DFT results

When Rh incorporated on the Al sublattice in gamma′-Pt₃Al (1 of 8 replaced) is calculated with r2SCAN-L, the density of states within about 0.4 eV of the Fermi energy is 0.810 states/eV per atom. We ran r²SCAN on La₂PdZn₄Si₃ (P4̄m2, no. 115) and found that its lanthanum 5d occupation number per atom is 2.5, its centroid of the occupied La 5d PDOS (E_F = 0) is -2.76 eV, its lanthanum 4f occupation number per atom is 0.2, its centroid of the occupied La 4f PDOS (E_F = 0) is -1.99 eV, its palladium 4d occupation number per atom is 9.4 and its centroid of the occupied Pd 4d PDOS (E_F = 0) is -3.04 eV. We ran r²SCAN on orthorhombic magnesium silicon nitride (Pna2₁, no. 33) (remark: signs depend on the cell's orientation) and found that its piezoelectric stress constant (e15) is -0.44 C/m², its piezoelectric stress constant (e24) is -0.30 C/m², its piezoelectric stress constant (e31) is -0.57 C/m², its piezoelectric stress constant (e32) is -0.79 C/m² and its piezoelectric stress constant (e33) is 1.43 C/m². We ran PET-OMat-S (machine-learned potential) on GeSi₂ (P3̄m1, no. 164) (+3% biaxial (0001) strain at constant perpendicular cell length) and found that its strain energy is 22.37 meV atom⁻¹ and its average in-plane stress (tensile positive) is 5.271 GPa. We ran r2SCAN+rVV10 on K₅OBr₂Cl (Immm, no. 71) and found that its average electron effective mass is 0.44 m_0. When Cs₂Gd₂Se₃S (P3m1, no. 156) is calculated with r2SCAN+rVV10, the average electron effective mass is 0.57 m_0. We ran r²SCAN on NaPdPS₄ (I4/mcm, no. 140) and found that its centroid of the Na-projected phonon DOS is 106 cm-1, its centroid of the Pd-projected phonon DOS is 152 cm-1, its centroid of the P-projected phonon DOS is 408 cm-1 and its centroid of the S-projected phonon DOS is 253 cm-1. We ran r²SCAN on double perovskite Ba₂YMoO₆ and found that its TDDFT absorption depth at 30.4 nm is 16.0 nm, its TDDFT absorption depth at 58.4 nm is 5.2 nm, its R(30.4 nm) from TDDFT is 1.73 % and its R(58.4 nm) from TDDFT is 14.8 %. We ran r²SCAN on Ba(XeF₂)₅(AsF₆)₂ (Fmmm, no. 69) and found that its Fröhlich coupling constant α for electrons is 8.20, its hole polaron coupling constant (Froehlich alpha) is 13.3 and its average energy of the polar longitudinal-optic modes is 24 meV. We ran r²SCAN on CuAgGa (P4/nmm, no. 129) and found that its ε_2 at 3 eV excluding the intraband (Drude) term is 9.9 and its ε_2 at 5 eV excluding the intraband (Drude) term is 5.2. We ran r2SCAN+rVV10 on a (112̄0)-oriented K₆MnS₄ surface (P6₃mc, no. 186) (terminated by K over KS) and found that its on-site magnetic moment μ of the outermost Mn atoms is 4.20 μ_B. We ran r²SCAN on Na₅SbO₅ (C2/c, no. 15) and found that its energy above the convex hull is 0.0 meV atom⁻¹, its crystal binding energy relative to isolated atoms is 3.72 eV/atom, its density is 3.44 g/cm^3 and its heat of formation with spin-orbit effects included is -1.707 eV/atom. We ran HSE06 + spin-orbit coupling on mobile electrons in BaCaTa₂O₇ (Immm, no. 71) and found that its thermopower S with 1e+18 carriers/cm³ at 900 K is -627 μV K⁻¹, its thermopower S with 1e+19 carriers/cm³ at 900 K is -429 μV K⁻¹, its thermopower S with 1e+20 carriers/cm³ at 900 K is -235 μV K⁻¹ and its thermopower S with 1e+21 carriers/cm³ at 900 K is -66 μV K⁻¹. When Ag2HgGeSe3S (Cm) is calculated with HSE06 + spin-orbit coupling, the intrinsic thermopower at 600 K with a scattering rate proportional to the density of states is -694 μV K⁻¹ and the intrinsic thermopower at 900 K with a scattering rate proportional to the density of states is -455 μV K⁻¹. We ran r2SCAN+rVV10 on Cmcm CrB(021) on P63/mmc MoS2(0001) and found that its closest atomic contact across the interface is 2.19 Å and its interfacial dipole is -0.206 eV. We ran r2SCAN+rVV10 on Ba₂MnSe₃ (Pnma, no. 62) (temperature: 600 K) and found that its frequency at which the normalised accumulated lattice thermal conductivity for 100 nm crystallites reaches 50% is 43 cm-1 and its frequency at which the normalised accumulated lattice thermal conductivity for 100 nm crystallites reaches 90% is 95 cm-1. When Li₄Sn₃Se₈ (R3̄m, no. 166) is calculated with r2SCAN shifted to the HSE06 gap, the refractive index extrapolated to infinite wavelength is 2.69, the ε_∞ is 7.25, the real refractive index (589 nm) is 2.95, the long-wavelength birefringence is 0.188, the double refraction for 589 nm light is 0.186 and the direct-transition absorption onset at α = 1 × 10⁴ cm⁻¹ is 1.49 eV. When AgMg(CO₃)₂ (P1̄, no. 2) is calculated with r²SCAN, the C45 is -2.1 GPa, the C46 is -4.2 GPa and the C56 is -19.0 GPa. We ran r²SCAN on Ca₁₁Mn₂N₁₀ (Cm, no. 8) and found that its energy above the convex hull is 79 meV atom⁻¹, its crystal binding energy relative to isolated atoms is 4.31 eV/atom and its density is 2.84 g/cm^3. We ran r2SCAN+U on La₂CoHfO₆ (P2₁/c, no. 14) and found that its AFM–PM transition temperature T_N is 7.7 K, its mean-field transition temperature T_MF is 10 K, its Weiss temperature θ_W is -7.1 K, its bandwidth of the spin-wave dispersion is 1.9 meV and its maximum magnon velocity v_max is 1.2 km s⁻¹. When Hf₄S₃Se₃Te₂ (P3m1, no. 156) is calculated with WC, the density of states within about 0.4 eV of the Fermi energy is 0.216 states/eV per atom. We ran r²SCAN on interstitial P in Hf2Ta2C3 (C2/m) and found that its binding energy of an extra phosphorus atom to the host lattice is -0.09 eV, its V(host + one P atom) − V(host) is 11.0 Å3 and its difference in total cell magnetic moment (with minus without one interstitial P atom) is 0.00 μ_B. When Tl₃Cr₂Cl₉ (P6₃/mmc, no. 194) is calculated with r2SCAN+U+rVV10, the effective hole mass parallel to the ab plane is 5.8 m_0 and the m_h* along c is 9.8 m_0. We ran HSE on the complex formed by Zr incorporated on the Sc sublattice and H in an interstitial position in cubic scandium(III) oxide (Ia3̄, no. 206) and found that its metastable (2+/+) CTL above the VBM is 5.18 eV, its metastable (2+/+) CTL below the CBM is 0.52 eV, its metastable (+/0) CTL above the VBM is 1.72 eV, its metastable (+/0) CTL below the CBM is 3.97 eV, its metastable (0/−) CTL above the VBM is 5.59 eV and its metastable (0/−) CTL below the CBM is 0.11 eV.